r2SCAN run on rhombohedral B36CMg3Si9 (#160) finished: energy above the convex hull = 0.0 meV atom⁻¹, E_coh per atom = 5.80 eV per atom, mass per unit volume = 2.51 g/cm³